DFT results

## MoAu3P2 (P3)
r2SCAN+rVV10 results
conventional cell volume (Z = 12): 1212 Å³